tetragonal Sn₂PbZn₃As₆ (P4̄m2); DFT-PBE; unit cell volume: 321.3 Å³; number of atoms in the cell: 12
GeSi7C8 (P3m1); CHGNet 0.3.0 (machine-learned potential); unit cell volume: 171.2 Å³; number of atoms in the cell: 16
orthorhombic Ag₃Pd (Pmmn); r2SCAN+SOC; volume of the conventional unit cell (8 atoms): 132.9 Å³
monoclinic BiAgO₂ (P2₁/m); SevenNet-l3i5 (machine-learned potential); unit cell volume (Z = 2): 152.7 Å³; volume per atom: 19.09 Å³
monoclinic Sr₄SbPBr₂ (P2₁/m); DFT-PBEsol; conventional cell volume: 534.0 Å³; number of atoms in the cell: 16; volume per atom: 33.38 Å³
monoclinic HfTl₂Se₃ (P2₁/m); DFT-r2SCAN; cell volume V: 344.6 Å³; number of formula units Z: 2
monoclinic Sn₄SSeTe₂ (Pm); rev-vdW-DF2; unit cell volume: 233.8 Å³; number of formula units Z: 1; volume per atom: 29.22 Å³
trigonal NiFe₂ (P3̄m1); DFT-r2SCAN; unit cell volume (3 atoms): 34.38 Å³
monoclinic SnSi₂ (C2/m); DFT-PBE; volume of the conventional unit cell: 300.0 Å³; number of formula units Z: 4
tetragonal chromium oxytrifluoride (CrOF₃) (P4₁); r2SCAN+U; cell volume (Z = 4): 235.4 Å³
monoclinic CoZr₂Ge₂ (C2/m); SevenNet-0 (machine-learned potential); cell volume (20 atoms): 341.8 Å³
orthorhombic Ta₂TiZrSi₂ (Amm2); DFT (LDA); cell volume V: 194.5 Å³; number of atoms in the cell: 12